Calculated properties

| Crystal | Symmetry | Case | Theory | Remark | Result |
|---|---|---|---|---|---|
| FePd3Pt2 | Cmmm | - | r2SCAN | - | unscreened plasma frequency 5.65 eV; Fermi-surface rms average of v_F 5.09 ×10⁵ m/s; resistivity–mean free path product (ρλ) 9.39 ×10⁻¹⁶ Ω m²; min. plasma freq. 5.20 eV; largest principal plasma frequency 6.36 eV; electrical resistivity times electron mean free path (ρ·λ) for transport along the best axis 7.48 ×10⁻¹⁶ Ω m² |
| In2SnO5 | Pnma | interstitial Cl | r2SCAN, against HSE06's band edges | - | donor ionization energy 1.21 eV; min(E_T − E_V, E_C − E_T) for the deepest defect level 1.21 eV; acceptor ionization energy 1.30 eV |
| Pnma TiSi(110) on Fm-3m HfB12(110) | - | - | r2SCAN+rVV10 | - | interface separation energy 3.67 J/m²; shortest interatomic distance across the interface 2.10 Å; junction contact potential -0.853 eV |
| AlBa₃As₃ | Cmce, No. 64 | - | r2SCAN+rVV10 | - | occupation n_5p per Ba atom 6.0; mean energy of the filled barium 5p states measured from the valence band edge -13.23 eV; occupation n_3p per Al atom 2.0; occupation n_4s per As atom 1.7; mean energy of the filled arsenic 4s states measured from the valence band edge -9.57 eV; occupation n_4p per As atom 4.6 |
| triclinic disilver dimolybdate | - | - | r2SCAN+SOC | - | intrinsic Seebeck coefficient along the direction of highest electrical conductivity at 900 K -399 μV/K; zero-doping Seebeck coefficient at 900 K in the second most conductive principal direction -318 μV/K; intrinsic S at T = 900 K along the principal axis with the smallest σ -159 μV/K |
| MFM-300(V(III)) (C₁₆H₈O₁₀V₂) | - | - | HSE06 | - | electronic part of the relative permittivity (ε_el) 2.15; refractive index 1.47; birefringence Δn 0.163; optical reflectivity at photon energies below E_g 0.036; α_e 45.5 Å³ per formula unit |
| Ga₂ScCa | P4/mmm, No. 123 | - | r2SCAN | - | bulk modulus K 58 GPa |
| chalcopyrite magnesium germanium diarsenide | - | hole transport | r2SCAN+SOC | - | peak relaxation-time-normalized power factor at 300 K 8.8 ×10¹⁰ W/(m K² s); peak relaxation-time-normalized power factor at 600 K 29 ×10¹⁰ W/(m K² s); peak relaxation-time-normalized power factor at 900 K 49 ×10¹⁰ W/(m K² s) |
| SnRh₂Ti₂ | P4/mbm, No. 127 | - | r2SCAN | - | unscreened Drude plasma energy 2.66 eV; minimum unscreened plasma energy over polarizations 2.39 eV; lowest plasmon frequency 13.47 eV; solar absorptance of an opaque sample 40 %; light transmittance τ_v of a 10 nm layer 15 %; hyperbolic bandwidth 0.00 eV |
| Rb₃As₂Cl₉ | P3̄m1, No. 164 | - | r2SCAN+rVV10 | - | EFG tensor eigenvalue V_zz for As -3.95 ×10²¹ V/m²; η_Q(As) 0.00; magnitude of the As quadrupole coupling constant 29.7 MHz; highest-frequency As NQR line 14.9 MHz |
| Ca2IrCdN | P4/mmm | - | r2SCAN | - | electronic DOS at the Fermi energy 0.25 per eV per atom |
| WSr₂N₃ | P1̄, No. 2 | hole transport | r2SCAN+SOC | The undoped crystal's own electrons and holes change the coefficient by 10 μV/K or more up to 10¹⁹ per cm³ at 900 K, and the second set's often at heavier doping and lower temperature too. Those values, of which some even have their sign reversed, hang on the gap, and on giving electrons and holes the same relaxation time. r2SCAN usually makes a gap too narrow. HSE06 gives these bands a gap of 1.71 eV | Seebeck coefficient α for a doping density of 1e+18/cm³ at 900 K -226 μV/K; Seebeck coefficient α for a doping density of 1e+19/cm³ at 900 K 548 μV/K; Seebeck coefficient α for a doping density of 1e+20/cm³ at 900 K 383 μV/K; Seebeck coefficient α for a doping density of 1e+21/cm³ at 900 K 179 μV/K |
| Ta₂Si (ditantalum silicide) | I4/mcm, No. 140 | - | r2SCAN | - | temperature coefficient of resistivity at 300 K 0.36 % per K; resistivity ρ at T = 77 K 6.0 micro-ohm cm; ρ_wire (8 nm, 300 K, best of three axes) 39 micro-ohm cm; current-weighted electron mean free path at 300 K 5.2 nm; Drude lifetime τ_D at T = 300 K 10 fs; κ_e (Wiedemann–Franz, 300 K) 21 W m-1 K-1 |
| HfGe₂ on InAlAs₂(110) | - | - | r2SCAN | - | γ_int 0.67 J/m² |
| Zn₄KSb₃O₁₂ | R3, No. 146 | - | HSE06 | - | calculated lowest direct bandgap 3.95 eV; volumetric mass density 5.66 g/cm³; energy above the convex hull of competing phases -22 meV per atom |
| AlPdMg | Imma, No. 74 | - | r2SCAN | - | σ_abs/V for a small spherical nanoparticle in water at λ = 400–700 nm 17 μm²/μm³; σ_abs/V for a small spherical nanoparticle in water at λ = 700–1350 nm 4.9 μm²/μm³ |
| Al₃Zn₄AuY₂ | P4̄m2, No. 115 | - | r2SCAN | - | occupation n_4d per Y atom 2.4; E_F-referenced center of mass of the occupied Y 4d partial DOS -2.04 eV; occupation n_5d per Au atom 9.6; E_F-referenced center of mass of the occupied Au 5d partial DOS -5.00 eV; occupation n_3d per Zn atom 9.9; E_F-referenced center of mass of the occupied Zn 3d partial DOS -7.64 eV |
| Al₅PdFe₄ | P4/mmm, No. 123 | - | r2SCAN | - | EFG tensor eigenvalue V_zz for Pd -2.08 ×10²¹ V/m²; η_Q(Pd) 0.00; magnitude of the Pd quadrupole coupling constant 33.2 MHz; highest-frequency Pd NQR line 9.95 MHz |
| InNb₄B₂P | P6̄m2, No. 187 | - | SG4 | - | calculated bandgap 0.00 eV |
| CdLuCsSe₃ | Cmcm, No. 63 | - | HSE06@PBE | - | calculated minimum vertical band gap 2.979 eV |
| Cr₂ReO₆(001) surface | P4₂/mnm, No. 136 | 9.0 Å thick film | r2SCAN | - | magnetization M 0.78 Bohr magnetons per atom |
| GaMnY₃S₇ | P6₃, No. 173 | - | r2SCAN and HSE06 | - | electronic part of the relative permittivity (ε_el) 6.41; ionic part of the relative permittivity 9.81; refractive index 2.53; birefringence Δn 0.058; optical reflectivity at photon energies below E_g 0.188; α_e 38.4 Å³ per formula unit |
| P6/mmm SrPd5(10-10) on P-4m2 AlInAs2(100) [zincblende (110)] | - | - | r2SCAN+rVV10 with HSE06 band edges | this method failed a lab check: a barrier's change between two metals on one substrate | Φ_Bn 0.663 eV; Φ_Bp 0.735 eV |
| Sn₂Cu₂PtNiSc₂ | P4̄m2, No. 115 | - | PBEsol | - | index of refraction n for 193 nm light 1.427; absorption index k at 193 nm 2.452 |
| SnAu₃Ba₆ | P2₁/m, No. 11 | - | r2SCAN | - | mean Ba Bader volume 36.0 Å^3; mean Au Bader volume 50.7 Å^3; mean Sn Bader volume 60.4 Å^3 |
| Hf₃Sc₄O₁₂ | P1, No. 1 | - | r2SCAN | - | cohesive energy E_c including the spin-orbit interaction 7.40 eV atom⁻¹ |
| Ga₂SiSe | I4̄2d, No. 122 | - | r2SCAN | - | average phonon frequency of the Ga atoms 157 1/cm; average phonon frequency of the Si atoms 328 1/cm; average phonon frequency of the Se atoms 149 1/cm |
| Ti₅Si₂Te | I4/mcm, No. 140 | - | r2SCAN | - | imaginary part of the dielectric constant due to interband transitions at 0.5 eV 52; imaginary part of the dielectric constant due to interband transitions at 0.75 eV 41; imaginary part of the dielectric constant due to interband transitions at 1 eV 34; imaginary part of the dielectric constant due to interband transitions at 1.25 eV 27; imaginary part of the dielectric constant due to interband transitions at 1.5 eV 22; imaginary part of the dielectric constant due to interband transitions at 2 eV 17 |
| Fe₄Ti₃Hf | P4/mmm, No. 123 | - | r2SCAN | - | real part of the dielectric function at 633 nm 22; ε″(633 nm) 35 |
| Co₄ZrSc₂Ge₄ | Immm, No. 71 | - | r2SCAN | - | scandium 3d density of states at the Fermi energy per eV per scandium atom 0.33; zirconium 4d density of states at the Fermi energy per eV per zirconium atom 0.84; cobalt 3d density of states at the Fermi energy per eV per cobalt atom 0.85; germanium 4s density of states at the Fermi energy per eV per germanium atom 0.014; germanium 4p density of states at the Fermi energy per eV per germanium atom 0.17 |
| Bi₄O₂S₂TeSe | Cm, No. 8 | - | r2SCAN+D3(BJ) | - | lowest zone-centre optic mode frequency (negative when imaginary) 36.40 1/cm |
| IrCoTaMg | F4̄3m, No. 216 | - | r2SCAN | - | bulk modulus K 198 GPa |